DFT results

crystal, space group, functional, remark, net magnetic moment [μB per formula unit]
HfGeSi, "Cmcm, orthorhombic", DFT-PBEsol, -, 0.00
V3O7, I-4, DFT-PBE, -, 0.00
VBiSiO6, "P-6c2, hexagonal", r2SCAN+rVV10, -, 0.00
Bi3CeSe6, "P21/m, monoclinic", r2SCAN+rVV10, the magnetic order is undecided, 0.00
Al2Mg6O9, "P-31m, trigonal", DFT-r2SCAN, -, 0.00
Fe2CaGeO6, "C2, monoclinic", r2SCAN+U, -, 0.00
Au2BeO4, "I41/amd, tetragonal", r2SCAN+rVV10, -, 0.00
Cd4MgSe5, "P3m1, trigonal", DFT-HSE06, -, 0.00
PbIn2Ti3Hf4B6N2, "P3m1, trigonal", DFT-r2SCAN, -, 0.00
Sr4CuAs3O12, "I-42d, tetragonal", DFT-r2SCAN, -, 0.00
BaZn3N3H6F5, "P1, triclinic", DFT-r2SCAN, -, 0.00
Ru2GdSi2, "I4/mmm, tetragonal", DFT-PBEsol, -, 7.1
RuNbAs, "Pnma, orthorhombic", DFT-PBEsol, -, 0.00
Re2FeMn2F15, "Cc, monoclinic", r2SCAN+U, -, 0.00
ZnAuTi6, "Pm-3, cubic", DFT-r2SCAN, -, 0.00
TaCo2Ni, I-4m2, vdW-DF-cx, -, 1.36
Cu2Y, "P6/mmm, hexagonal", DFT-PBE, -, 0.00
beta1-InMg3, -, DFT-r2SCAN, -, 0.00
V4O2NH, "Pm, monoclinic", DFT-r2SCAN, -, 0.71
Sc2Fe6N, "P4/mmm, tetragonal", DFT-PBEsol, another spin order may be lower, 9.46
ZrErSbO5, "P21/c, monoclinic", DFT-r2SCAN, 4f moments left out, 0.00
alpha-MnSe, -, PBE+U, not the ground state, 5.00
Mn2Sr3Sb2Te2, "P-3m1, trigonal", DFT-r2SCAN, -, 0.00
CrAl15Zn8O32, "R-3m, rhombohedral", r2SCANh, the magnetic order is undecided, 3.00
Cu3Cr, "Pm-3m, cubic", rVV10, not the ground state, 4.11
spinel WNa2O4, -, r2SCANh, -, 0.00
delta-Gd2Si2O7, "Pnma, orthorhombic", DFT-r2SCAN, -, 0.00
ZrNCl, "P213, cubic", r2SCAN+rVV10, -, 0.00
PtCo4Ti, "F-43m, cubic", r2SCAN+rVV10, doubtful, 6.38
RhMg2B6, "C2/m, monoclinic", DFT-r2SCAN, -, 0.00
Fe2SSe, P21/m, DFT (LDA), -, 0.00
Co4Si3, "P21, monoclinic", DFT-r2SCAN, the magnetic order is undecided, 2.75